formula	symmetry	functional	result
tetragonal Ga1 La5 Se4	I4/m, #87	PET-OMAD-S (machine-learned potential)	unit cell volume (20 atoms) 560.5 Å³
monoclinic Au11 Sn1 Sr1	C2/m, #12	r2SCAN	unit cell volume 516.1 Å³; number of atoms in the cell 26